DFT results

compound  space group  functional  remark  result
orthorhombic Cu1 Nb9  Cmmm, #65  DFT (r2SCAN)  -  unit cell volume (20 atoms) 348.0 Å³
hexagonal Cr2 Ga2 S5  P6₃/mmc, #194  r2SCAN+rVV10  -  unit cell volume (18 atoms) 348.9 Å³
HfSi6CGe6  Cm  DFT-PBEsol  -  unit cell volume (28 atoms) 529.4 Å³
MgZr5V4F30  P-1  r2SCAN+U  -  unit cell volume (40 atoms) 655.6 Å³
orthorhombic ordered Mg₀.₅Cd₀.₂₅Zn₀.₂₅Se  Amm2, #38  DFT (r2SCAN)  -  unit cell volume (16 atoms) 415.9 Å³
monoclinic Co1 Pd1 Si2  P2₁/m, #11  DFT-PBE  -  unit cell volume (8 atoms) 106.8 Å³; volume per atom 13.35 Å³
cubic Ag1 Nd1 Ni4  F-43m, #216  DFT-PBEsol  doubtful  unit cell volume 330.8 Å³; number of formula units Z 4
tetragonal Fe2 Ni1 P1  I-4, #82  DFT (r2SCAN)  -  unit cell volume (32 atoms) 360.6 Å³